Computed values

r²SCAN+U gives Sr2EuCu2NbO8 (I4/mcm) an electrons per atom (filled shells, Eu 5d) of 1.2, a band centre from the valence band top (filled shells, Eu 5d) of -3.34 eV, an electrons per atom (filled shells, Eu 4f) of 6.3, a band centre from the valence band top (filled shells, Eu 4f) of -1.11 eV, an electrons per atom (filled shells, Cu 3d) of 9.2 and a band centre from the valence band top (filled shells, Cu 3d) of -3.69 eV.
SevenNet-0 (machine-learned potential) gives CsAgCdS2 (I-4m2) a formation energy of -0.67 eV per atom.